Calculated properties

FeCo2 (P-3m1); PBE; unit-cell volume (3 atoms): 33.94 Å³
Ba₃BiP (Pnma, no. 62); r2SCAN+rVV10; unit-cell volume (Z = 4): 863.8 Å³
TiMnGa (P63/mmc); r2SCAN; unit-cell volume (6 atoms): 90.18 Å³
LiMgBN₂ (I4̄m2, no. 119); HSE06; unit cell volume: 125.9 Å³; number of atoms in the cell: 10
Sr₂ScAg₃ (P4/mmm, no. 123); HSEsol; cell volume: 152.6 Å³; number of atoms in the cell: 6; volume per atom: 25.44 Å³
YNiSb (F4̄3m, no. 216); r2SCAN+rVV10; unit cell volume: 250.8 Å³; number of atoms in the cell: 12
FeCo2Pd5 (Pm); EAM (force field); unit cell volume (8 atoms): 108.7 Å³; volume per atom: 13.59 Å³
Cs₂SN₂ (R3̄m, no. 166); WC; volume of the unit cell (hexagonal axes, 15 atoms): 413.8 Å³
Co3Ga (Fm-3m); OFR2; volume of the unit cell (Z = 4): 176.5 Å³
BeGeSb₂ (I4̄2d, no. 122); r2SCAN+rVV10; unit cell volume: 402.4 Å³; number of atoms in the cell: 16
La₂YCuO₅ (C2/m, no. 12); r2SCAN; unit cell volume (36 atoms): 608.8 Å³
SbTe (Fm3̄m, no. 225); PBEsol; cell volume V (8 atoms): 240.6 Å³; volume per atom: 30.07 Å³
KScSe₂ (P4/mbm, no. 127); PBEsol; unit cell volume (Z = 2): 218.5 Å³
CdMg₂N₂ (P3̄m1, no. 164); PBEsol; volume of the unit cell (Z = 1): 63.02 Å³; volume per atom: 12.60 Å³
MgHfZn₄ (P6/mmm, no. 191); PET-OMAD-S (machine-learned potential); cell volume V (Z = 1): 97.68 Å³; volume per atom: 16.28 Å³
ScAgZn₄ (P6₃mc, no. 186); vdW-DF2; cell volume: 203.9 Å³; number of formula units Z: 2
MgCd₂S₃ (P3m1, no. 156); AM05; volume of the unit cell: 291.4 Å³; number of atoms in the cell: 12
Sn₂GeSi₇ (Imm2, no. 44); r2SCAN; unit cell volume: 458.9 Å³; number of formula units Z: 2
Pt₂AgZn₂ (P4/mbm, no. 127); r2SCAN; cell volume V: 155.0 Å³; number of atoms in the cell: 10; volume per atom: 15.50 Å³
Ce₄Cu₃PtIn₂ (Amm2, no. 38); PET-OMat-S (machine-learned potential); volume of the unit cell (20 atoms): 456.2 Å³; volume per atom: 22.81 Å³
Sr₃CaAl₂Ir₂SbAsO₆ (Pc, no. 7); r2SCAN; volume of the unit cell: 495.0 Å³; number of formula units Z: 2
cadmium metasilicate (Cm, no. 8); PBEsol; unit cell volume: 220.7 Å³; number of formula units Z: 4
AuTeBr₇ (P1̄, no. 2); r2SCAN+rVV10; unit cell volume (18 atoms): 581.6 Å³
MgGd₂Ge₂ (P4/mbm, no. 127); MACE-MPA-0 (machine-learned potential); unit cell volume: 232.4 Å³; number of atoms in the cell: 10; volume per atom: 23.24 Å³